[PBE0] MgCaSr2F8 in I4/mmm, #139 (remark: doubtful: it includes the strain energy of another functional's geometry): E_mix (ref. SrCaF4 and SrMgF4, both P4/mmm) = 4.381 meV/atom